Simulation summary

We ran r²SCAN on AlPd2Hf2Sb [#122] and found that its average electron effective mass is 0.58 m0.

When chalcopyrite ZnGeP2 (-1.5% biaxial strain in the (110) plane) is calculated with r²SCAN, the average electron effective mass is 0.38 m0.

We ran r²SCAN+rVV10 on Ho2LaCs3Se6 [#12] and found that its average electron effective mass is 0.51 m0.

We ran r²SCAN on CuLi3O2 [#72] and found that its average electron effective mass is 1.00 m0.

We ran rVV10 on C4H9N [#14] (+4.5% shear strain between [100] and [010]) (remark: doubtful: the cell isn't fully relaxed) and found that its average electron effective mass is 1.31 m0.

When C2F3N [Cmc21] (at 3 GPa) is calculated with r²SCAN+D3(BJ), the average electron effective mass is 2.08 m0.

When Ti3Na2Cl8 [#12] is calculated with r²SCAN+U, the average electron effective mass is 4.20 m0.

We ran rev-vdW-DF2 on Pt2HfS6 [#148] and found that its average electron effective mass is 0.79 m0.

When Al3GaN4 [#12] is calculated with r²SCAN+D4, the average electron effective mass is 0.40 m0.

When TiPuCl6 [#12] is calculated with r²SCAN+U+rVV10, the average electron effective mass is 4.50 m0.

When Zn3AgF8 [#8] is calculated with r²SCAN, the average electron effective mass is 7.00 m0.

We ran r²SCAN on Rb4HI3 [#221] and found that its average electron effective mass is 0.61 m0.

When InAl3As2SbP [Pm] is calculated with GGA-PBEsol, the average electron effective mass is 0.11 m0.

We ran r²SCAN+rVV10 on Ga3AsTe2Se [Cm] and found that its average electron effective mass is 0.14 m0.

We ran r²SCAN on AgNd3SiS7 [#173] and found that its average electron effective mass is 0.99 m0.

We ran r²SCAN+rVV10 on Bi2PtNaCs [#63] and found that its average electron effective mass is 0.25 m0.

When HSbS2 [#12] is calculated with mBJ, the average electron effective mass is 0.49 m0.

When VLiO2Cl2 [#4] is calculated with r²SCAN, the average electron effective mass is 2.80 m0.

When Ti3PbBa4O12 [#229] is calculated with r²SCAN, the average electron effective mass is 0.39 m0.

When CoPbF4 [#88] is calculated with r²SCAN+U, the average electron effective mass is 2.10 m0.

When wurtzite BeSe [#186] is calculated with r²SCAN, the average electron effective mass is 0.40 m0.

When Ag3CuSe2 [Ibam] is calculated with r²SCAN, the average electron effective mass is 0.23 m0.

We ran r²SCAN on Ca2AuN [R3m] and found that its average electron effective mass is 0.19 m0.

When ZnAg2SiS4 [#82] is calculated with HSE06 with spin-orbit coupling where it matters, over all directions, the average electron effective mass is 0.24 m0.

When C15H17N3OS [#2] is calculated with r²SCAN+rVV10, the average electron effective mass is 5.60 m0.

When Sr2Zn3O5 [Immm] is calculated with HSE06 with spin-orbit coupling where it matters, over all directions, the average electron effective mass is 0.35 m0.

We ran r²SCAN+U+rVV10 on CoFeCl4 [P-42c] and found that its average electron effective mass is 7.20 m0.

We ran r²SCAN on NbNaS2 [#194] and found that its average electron effective mass is 0.64 m0.

When RbFr4P4 [#8] is calculated with r²SCAN+rVV10, the average electron effective mass is 0.77 m0.

When AlGa2PSe3 [#8] (on the lattice of Ga2AlAsSe3) is calculated with SCAN+rVV10, the average electron effective mass is 0.14 m0.

We ran r²SCAN+rVV10 on SrAg2ZrCl8 [P-1] and found that its average electron effective mass is 2.70 m0.

We ran GGA-PBEsol on ZnMg6O7 [#166] and found that its average electron effective mass is 0.42 m0.